Calculated properties

DFT-r2SCAN run on As3GaLa2Ni4 [P-4m2, #115] (remark: metallic, and in good metals electrons carry most of the heat) finished: ratio of bulk modulus to shear modulus = 2.10, longitudinal wave speed cL = 5.04 km s⁻¹, speed of sound (transverse waves) = 2.72 km s⁻¹, mean sound speed = 3.04 km s⁻¹, Debye temperature = 352 K, minimal lattice thermal conductivity (k_min) = 0.89 W/m·K
DFT-r2SCAN run on Ca3Ge3Pd [Cmcm, #63] (remark: metallic, and in good metals electrons carry most of the heat) finished: ratio of bulk modulus to shear modulus = 1.66, longitudinal wave speed cL = 4.93 km s⁻¹, speed of sound (transverse waves) = 2.85 km s⁻¹, mean sound speed = 3.16 km s⁻¹, Debye temperature = 334 K, minimal lattice thermal conductivity (k_min) = 0.74 W/m·K